With r²SCAN+rVV10, we obtain for rhombohedral manganese titanate (0001)/rhombohedral zinc metatitanate (0001) a separation work of 2.08 J/m^2, a shortest distance across the interface of 2.22 Å and an interface dipole of -0.628 eV.
With DFT (r2SCAN), we obtain for La2NbRh3Be12 [P6/mmm] a calculated density of 5.98 g/cm3, a formation energy with respect to competing phases of 23 meV/atom, a cohesive energy per atom of 4.62 eV/atom and an electronic DOS g(EF) of 0.26 per eV per atom.
Calculations on Y5Te [P4/mmm] with PET-OMat-S (machine-learned potential) yield a min. optical phonon freq. at Γ (imag. as negative) of 46.13 1/cm.
With DFT (r2SCAN), we obtain for PbTiS2 [R-3m] a total DOS at the Fermi energy calculated with SOC of 0.58 per eV per atom.
Calculations on nitrogen at the oxygen position (NO) in KNa2P3O9 [P-1] (atomic position 2i: 0.15, 0.87, 0.35) with r²SCAN with HSE06 band edges yield a FWHM at room temperature of the luminescence from electron capture by a centre of charge 0 of 0.84 eV.
With DFT (r2SCAN), we obtain for CaMo4Au2 [P4mm] an E_form of -0.01 eV/atom.
Calculations on VF5 [P212121] with r²SCAN+rVV10 yield a centroid of the V-projected phonon DOS of 388 1/cm and a centroid of the F-projected phonon DOS of 333 1/cm.
Calculations on RbBaFe2Br8 [P-1] with r²SCAN+U+rVV10 yield a total magnetic moment per atom of 0.00 μB/atom.
Calculations on LiNdTi2O6 [Pmc21] (at 300 K) with DFT (r2SCAN) yield a κL along a of 4.4 W/m-K, a lattice contribution to the b-axis thermal conductivity of 4.3 W/m-K and a lattice part of the thermal conductivity along c of 4.3 W/m-K.
With DFT (r2SCAN), we obtain for La2CdPtO6 [P21/c] a nearest-neighbour Pt–O distance of 2.03 Å, a nearest-neighbour Cd–O distance of 2.25 Å and a nearest-neighbour La–O distance of 2.39 Å.
Calculations on HfTeO5 [P-1] with DFT (r2SCAN) yield a calculated density of 7.59 g/cm3, a formation energy with respect to competing phases of 31 meV/atom and a cohesive energy per atom of 5.42 eV/atom.
Calculations on Sc3InAl2N6 [Amm2] (-2.4% axial strain in the [010] direction) with hybrid DFT (HSE06) yield a calculated band gap of 1.69 eV.